compound & symmetry & functional & remark & DOS within ~0.2 eV of E_F [states/eV per atom] \\
\hline
CuAlO2 & P3m1 & PBE+D3(BJ) & doubtful & 0.277 \\